Simulation summary

With PBEsol+DMFT, we obtain for TaMoSi [Fmmm] a linear specific heat coefficient γ of 6.774 mJ/(mol K²).

With r2SCAN meta-GGA, we obtain for AgGa2InSc4 [R-3m, no. 166] a formation energy relative to the convex hull of 54 meV per atom, a cohesive energy (E_coh) of 3.89 eV/atom, a Fermi-level density of states of 0.72 per eV per atom, an unrenormalized Sommerfeld coefficient γ_0 of 13.60 mJ/(mol K²) and a ρ of 5.63 g/cm^3.

With PBEsol+DMFT, we obtain for TaCo [P4/mmm] (on the lattice of TaPd) a linear specific heat coefficient γ of 11.550 mJ/(mol K²).

With r2SCAN meta-GGA, we obtain for GeIrLa [I41md, no. 109] a C_V at 50 K of 35.4 J/(mol K), a C_V at 100 K of 57.3 J/(mol K), a C_V at 200 K of 69.3 J/(mol K), a C_V at 298 K of 72.3 J/(mol K), a C_V at 600 K of 74.1 J/(mol K) and a C_V at 1000 K of 74.7 J/(mol K).

With r2SCAN+rVV10, we obtain for Br5Pr2 [P21/m, no. 11] a C_V at 50 K of 83.3 J/(mol K), a C_V at 100 K of 139.3 J/(mol K), a C_V at 200 K of 164.5 J/(mol K), a C_V at 298 K of 170.1 J/(mol K), a C_V at 600 K of 173.6 J/(mol K) and a C_V at 1000 K of 174.3 J/(mol K).

With r2SCAN meta-GGA, we obtain for Sc2RuIn [P4/mmm] a formation energy relative to the convex hull of 0.0 meV per atom, a cohesive energy (E_coh) of 4.84 eV/atom, a Fermi-level density of states of 0.31 per eV per atom, an unrenormalized Sommerfeld coefficient γ_0 of 2.88 mJ/(mol K²) and a ρ of 6.57 g/cm^3.

With r2SCAN+U, we obtain for BaC2CeFO6 [R-3m, no. 166] a vibrational entropy S_vib at T = 50 K of 28 J/(mol K), a vibrational entropy S_vib at T = 100 K of 80 J/(mol K), a vibrational entropy S_vib at T = 200 K of 173 J/(mol K), a vibrational entropy S_vib at T = 298 K of 242 J/(mol K), a vibrational entropy S_vib at T = 600 K of 388 J/(mol K) and a vibrational entropy S_vib at T = 1000 K of 514 J/(mol K).

Calculations on BaCdS2 [Pnma, no. 62] with r2SCAN, harmonic yield an edge wavenumber ratio ν_high/ν_low for the first gap in the r2SCAN lattice vibration spectrum (1 in the absence of a gap) of 1, a DFT-r2SCAN zero point energy of 27.2 meV per atom and a phonon entropy at 298 K calculated with r2SCAN of 154.8 J/(mol K).

Calculations on Ba2Cl2CoO6Se2 [Pnnm, no. 58] with r2SCAN+U yield a vibrational entropy S_vib at T = 50 K of 42 J/(mol K), a vibrational entropy S_vib at T = 100 K of 126 J/(mol K), a vibrational entropy S_vib at T = 200 K of 264 J/(mol K), a vibrational entropy S_vib at T = 298 K of 364 J/(mol K), a vibrational entropy S_vib at T = 600 K of 566 J/(mol K) and a vibrational entropy S_vib at T = 1000 K of 725 J/(mol K).

Calculations on Sc12Co6Cu [Im-3] with r2SCAN meta-GGA yield a formation energy relative to the convex hull of 93 meV per atom, a cohesive energy (E_coh) of 4.37 eV/atom, a Fermi-level density of states of 0.73 per eV per atom, an unrenormalized Sommerfeld coefficient γ_0 of 32.9 mJ/(mol K²) and a ρ of 4.49 g/cm^3.

Experiment gives BMo (phase not stated) a Sommerfeld coefficient of 2.32 mJ/(mol K²). Calculations on β-BMo with PBEsol+DMFT yield a linear specific heat coefficient γ of 2.306 mJ/(mol K²).

With PBEsol+DMFT, we obtain for NiO3Tl [Pnma, no. 62] a linear specific heat coefficient γ of 11.230 mJ/(mol K²).

Calculations on Ba2LaS5Sn [Cmc21, no. 36] with r2SCAN+rVV10 yield a formation energy relative to the convex hull of 56 meV per atom, a cohesive energy (E_coh) of 4.99 eV/atom, a Fermi-level density of states of 0.05 per eV per atom, an unrenormalized Sommerfeld coefficient γ_0 of 1.17 mJ/(mol K²), a ρ of 4.55 g/cm^3 and a formation energy with SOC of -1.929 eV/atom.

Calculations on VZn3Zr4 [P4/mmm, no. 123] with r2SCAN meta-GGA yield a formation energy relative to the convex hull of 0.0 meV per atom, a cohesive energy (E_coh) of 4.23 eV/atom, a Fermi-level density of states of 0.30 per eV per atom, an unrenormalized Sommerfeld coefficient γ_0 of 5.68 mJ/(mol K²) and a ρ of 6.80 g/cm^3.

Calculations on Bi-doped AuAl2 (Bi on 4/14 Al sites) with r2SCAN meta-GGA (remark: it fails the test of stability) yield a reaction volume change ΔV/V_0 (elements → compound) of 6.29 %, a formation energy (E_form) of -0.231 eV/atom and an E(compound) − E(competing phases) of 0.13 eV/atom.

With r2SCAN meta-GGA, we obtain for Ge2Ti2W [P4/mbm, no. 127] a formation energy relative to the convex hull of 30 meV per atom, a cohesive energy (E_coh) of 5.53 eV/atom, a Fermi-level density of states of 0.31 per eV per atom, an unrenormalized Sommerfeld coefficient γ_0 of 3.65 mJ/(mol K²), a ρ of 9.12 g/cm^3 and a formation energy with SOC of -0.506 eV/atom.

Calculations on La2Te4O11 [C2/c] with r2SCAN meta-GGA yield a C_V at 50 K of 83 J/(mol K), a C_V at 100 K of 180 J/(mol K), a C_V at 200 K of 286 J/(mol K), a C_V at 298 K of 340 J/(mol K), a C_V at 600 K of 396 J/(mol K) and a C_V at 1000 K of 413 J/(mol K).

With r2SCAN meta-GGA, we obtain for Rh9Sb3Si2Y3 [P-62m, no. 189] a formation energy relative to the convex hull of 8 meV per atom, a cohesive energy (E_coh) of 5.50 eV/atom, a Fermi-level density of states of 0.43 per eV per atom, an unrenormalized Sommerfeld coefficient γ_0 of 17.3 mJ/(mol K²), a ρ of 9.28 g/cm^3 and a formation energy with SOC of -0.888 eV/atom.

Calculations on CoFe2Si [Fm-3m, no. 225] with PBEsol+DMFT yield a linear specific heat coefficient γ of 86.08 mJ/(mol K²).

Calculations on Nb2NiSi2 [Immm, no. 71] with r2SCAN, harmonic yield a phonon entropy at 298 K calculated with r2SCAN of 114.0 J/(mol K), a highest zone-centre mode frequency from r²SCAN, neglecting LO–TO splitting of 485 cm^-1, a r2SCAN imaginary soft-mode frequency (most negative value, 0 if none) of 0 cm^-1, a lowest Γ-point optical phonon frequency (r2SCAN, negative if imaginary) of 124 cm^-1, a mode-averaged phonon frequency ω_avg from the r2SCAN meta-GGA of 269 cm^-1 and a DFT-r2SCAN zero point energy of 50.1 meV per atom.

Calculations on AlCo8 [I4/mmm, no. 139] with r2SCAN meta-GGA yield a formation energy relative to the convex hull of 50 meV per atom, a cohesive energy (E_coh) of 4.67 eV/atom, a Fermi-level density of states of 0.57 per eV per atom, an unrenormalized Sommerfeld coefficient γ_0 of 12.15 mJ/(mol K²) and a ρ of 8.30 g/cm^3.

Calculations on Br7Cr2Cs2Rb [I4/mmm, no. 139] with r2SCAN+U+rVV10 yield a formation energy relative to the convex hull of 26 meV per atom, a Fermi-level density of states of 0.18 per eV per atom, an unrenormalized Sommerfeld coefficient γ_0 of 5.2 mJ/(mol K²) and a ρ of 4.33 g/cm^3.

Calculations on Al12Cr [Im-3, no. 204] with PBEsol+DMFT yield a linear specific heat coefficient γ of 9.98 mJ/(mol K²).

Calculations on Ca2Rh2Zn [Immm, no. 71] with PBEsol+DMFT yield a linear specific heat coefficient γ of 4.875 mJ/(mol K²).

Calculations on AsP4Y [P21/m, no. 11] with r2SCAN meta-GGA yield a C_V at 50 K of 27.0 J/(mol K), a C_V at 100 K of 67.2 J/(mol K), a C_V at 200 K of 111.6 J/(mol K), a C_V at 298 K of 129.0 J/(mol K), a C_V at 600 K of 144.0 J/(mol K) and a C_V at 1000 K of 147.6 J/(mol K).

Calculations on amorphous Si50H33N17 at 1.855 g/cm³ with r2SCAN+rVV10 (remark: a learned potential made the glass) yield a lattice vibrational entropy at 300 K of 1.64 k_B per atom and a zero-point energy (ZPE) of 129 meV per atom.

Calculations on B3Ba3GaO9 [R-3, no. 148] with r2SCAN meta-GGA yield a vibrational entropy S_vib at T = 50 K of 24 J/(mol K), a vibrational entropy S_vib at T = 100 K of 86 J/(mol K), a vibrational entropy S_vib at T = 200 K of 210 J/(mol K), a vibrational entropy S_vib at T = 298 K of 309 J/(mol K), a vibrational entropy S_vib at T = 600 K of 528 J/(mol K) and a vibrational entropy S_vib at T = 1000 K of 714 J/(mol K).

With PBEsol+DMFT, we obtain for WCo3Ni4 [I4/mmm] a linear specific heat coefficient γ of 74.968 mJ/(mol K²).

With r2SCAN meta-GGA, we obtain for SrCa5S6 [C2/m] a C_V at 50 K of 53 J/(mol K), a C_V at 100 K of 166 J/(mol K), a C_V at 200 K of 253 J/(mol K), a C_V at 298 K of 277 J/(mol K), a C_V at 600 K of 294 J/(mol K) and a C_V at 1000 K of 298 J/(mol K).

With PBEsol+DMFT, we obtain for CFeY2 [Immm, no. 71] ((001) in-plane biaxial strain of -1%) a linear specific heat coefficient γ of 12.804 mJ/(mol K²).

With PBEsol+DMFT, we obtain for Ba2MoO6W [Fm-3m, no. 225] a linear specific heat coefficient γ of 43.82 mJ/(mol K²).

Calculations on ordered In0.8Al0.2P [I-4m2, no. 119] with r2SCAN meta-GGA yield a lowest zone-center optical phonon frequency (negative if imaginary) of 57.21 cm^-1, a linear CTE α_avg (300 K) of 3.906 ppm/°C, a mode-averaged Grüneisen parameter at T = 300 K of 0.567, a Cp (300 K) of 44.46 J/(mol K) and an entropy at 298.15 K of 60.08 J/(mol K).